First-principles data

At the r2SCAN level, BaZnGe in P63/mmc, No. 194 shows a rms displacement along one axis at 298 K (Ba) of 0.108 Å, a rms displacement along one axis at 298 K (Zn) of 0.103 Å and a rms displacement along one axis at 298 K (Ge) of 0.104 Å.
According to HSE06, a P–S defect pair (P_Si–S_O) in low quartz (SiO2) has a transition level above valence band (+2/+1) of 0.06 eV.
According to r2SCAN+rVV10, C26H16CuN4O4 in P-1, No. 2 has an other spins edge below the valence band top of 0.67 eV and an other spins edge above the conduction band bottom of 0.02 eV.
At the r2SCAN level, the (10-12) facet of Cr3GaC2 in P63/mmc, No. 194 shows a surface energy of 1.81 J/m².
According to r2SCAN, wurtzite AlP in P63mc (at 600 K) has a median free path (heat carriers) of 76 nm, a median speed (heat carriers) of 4.2 km/s and a median lifetime (heat carriers) of 15 ps.
According to r2SCAN, NbNiRhZn in I-4m2 has a mean interband ε2 from 800 to 2500 nm of 41.
According to r2SCAN shifted to the HSE06 gap with spin–orbit coupling, LiLaBiH in P4/nmm has a refractive index at long wavelengths of 4.16, an electronic permittivity of 17.3, a refractive index at 589 nm of 3.82, a birefringence at long wavelengths of 0.088, a birefringence at 589 nm of 0.508 and an onset of direct absorption at 1 per μm of 0.65 eV.
At the r2SCAN level, CaMgRh in Pnma, No. 62 shows a width of hyperbolic range of 0.00 eV and a mean interband ε2 from 800 to 2500 nm of 34.
At the r2SCAN level, HgPu(PO4)2 in C2/m, No. 12 shows a hole mass (along b) of 0.94 m_e and a hole mass (along a) of 7.2 m_e.
At the HSE06 level, an Al–Si defect pair (Al_Si–Si_C) in 4H-SiC in P63mc, No. 186 (remark: Al_Si–Si_C(+5) may not be converged) shows a net spin moment (charge +5) of 0 μB.
At the r2SCAN level, Ni4PtCu in Cmmm shows a states at the Fermi level of 1.27 per eV per atom.
According to r2SCAN, Sr2Ir2In in Immm has a field gradient Vzz (Sr) of -8.24 ×10²¹ V/m², a field gradient's asymmetry (Sr) of 0.48, a quadrupole coupling size (Sr) of 60.7 MHz, a highest NQR line (Sr) of 9.93 MHz, a field gradient Vzz (In) of 22.9 ×10²¹ V/m² and a field gradient's asymmetry (In) of 0.39.